Simulation summary

PdAg [P-6m2] was studied in DFT-PBEsol, where its volume of the conventional unit cell equals 31.02 Å³, its number of formula units Z equals 1 and its volume per atom equals 15.51 Å³.
Pt2CuAl4 [C2/m] was studied in DFT (r2SCAN), where its unit cell volume equals 201.9 Å³, its number of formula units Z equals 2 and its volume per atom equals 14.42 Å³.
BiAgSeTe [R3m] was studied in PBE+D3(BJ), where its volume of the unit cell (hexagonal axes) equals 314.3 Å³ and its number of atoms in the cell equals 12.
Within DFT (LDA), filled beta-cristobalite-type CsTaN2 is found to have a unit cell volume of 686.2 Å³, a number of formula units Z of 8 and a volume per atom of 21.44 Å³.
GeC [Ama2] was studied in DFT (r2SCAN), where its cell volume equals 258.1 Å³ and its number of atoms in the cell equals 16.
ScGa5B2N8 [P3m1] was studied in PET-OMat-S (machine-learned potential), where its unit-cell volume equals 171.1 Å³, its number of formula units Z equals 1 and its volume per atom equals 10.70 Å³.
SnSi7C2Ge6 [Imm2] was studied in MACE-MPA-0 (machine-learned potential), where its cell volume V equals 617.0 Å³ and its number of atoms in the cell equals 32.
Within hybrid DFT (HSE06), C16 Zr2Ni is found to have a volume of the unit cell (Z = 4) of 219.4 Å³.
Within HSE12s, VTa2NbC4 [Cmmm] is found to have a cell volume V of 167.1 Å³ and a number of atoms in the cell of 16.
Mg2YCu2Ge2 [R-3m] was studied in DFT (r2SCAN), where its cell volume V (hexagonal axes) equals 374.2 Å³ and its number of atoms in the cell equals 21.
Within DFT (r2SCAN), CuIn2 [C2/c] is found to have a unit cell volume of 234.5 Å³ and a number of atoms in the cell of 12.
Within r2SCAN+rVV10, CsSnBr3 [Imma] is found to have a unit cell volume (20 atoms) of 763.2 Å³.
Within hybrid DFT (HSE06), BeMg3Se4 [I-42m] is found to have a cell volume V (Z = 2) of 379.8 Å³.
Zn2PbO4 [Fd-3m] was studied in hybrid DFT (HSE06), where its volume of the conventional unit cell equals 680.5 Å³ and its number of formula units Z equals 8.
Within BLYP, ordered K0.5Li0.5TaO3 [Fm-3m] is found to have a volume of the conventional unit cell of 520.4 Å³ and a number of atoms in the cell of 40.
zircon-type YCrO4 was studied in BEEF-vdW, where its cell volume V (24 atoms) equals 327.1 Å³.